Calculated properties

* orthorhombic NiTaTe5 (space group Cmcm): r2SCAN+rVV10 phonon contribution to the Helmholtz free energy (T = 50 K) 23 meV atom⁻¹, phonon contribution to the Helmholtz free energy (T = 100 K) 17 meV atom⁻¹, phonon contribution to the Helmholtz free energy (T = 200 K) -7 meV atom⁻¹, phonon contribution to the Helmholtz free energy (T = 298 K) -44 meV atom⁻¹, phonon contribution to the Helmholtz free energy (T = 600 K) -198 meV atom⁻¹, phonon contribution to the Helmholtz free energy (T = 1000 K) -463 meV atom⁻¹
* tetragonal potassium tetrafluorobromate(III) (space group I4/mcm): DFT-r2SCAN phonon contribution to the Helmholtz free energy (T = 50 K) 40 meV atom⁻¹, phonon contribution to the Helmholtz free energy (T = 100 K) 36 meV atom⁻¹, phonon contribution to the Helmholtz free energy (T = 200 K) 17 meV atom⁻¹, phonon contribution to the Helmholtz free energy (T = 298 K) -11 meV atom⁻¹, phonon contribution to the Helmholtz free energy (T = 600 K) -139 meV atom⁻¹, phonon contribution to the Helmholtz free energy (T = 1000 K) -366 meV atom⁻¹
* RbSmTe2 (space group R-3m): r2SCAN+rVV10 phonon contribution to the Helmholtz free energy (T = 50 K) 15 meV atom⁻¹, phonon contribution to the Helmholtz free energy (T = 100 K) 7 meV atom⁻¹, phonon contribution to the Helmholtz free energy (T = 200 K) -25 meV atom⁻¹, phonon contribution to the Helmholtz free energy (T = 298 K) -69 meV atom⁻¹, phonon contribution to the Helmholtz free energy (T = 600 K) -249 meV atom⁻¹, phonon contribution to the Helmholtz free energy (T = 1000 K) -548 meV atom⁻¹
* tetragonal Cu2F8Sr (space group I-4): DFT-r2SCAN phonon contribution to the Helmholtz free energy (T = 50 K) 53 meV atom⁻¹, phonon contribution to the Helmholtz free energy (T = 100 K) 50 meV atom⁻¹, phonon contribution to the Helmholtz free energy (T = 200 K) 35 meV atom⁻¹, phonon contribution to the Helmholtz free energy (T = 298 K) 12 meV atom⁻¹, phonon contribution to the Helmholtz free energy (T = 600 K) -99 meV atom⁻¹, phonon contribution to the Helmholtz free energy (T = 1000 K) -301 meV atom⁻¹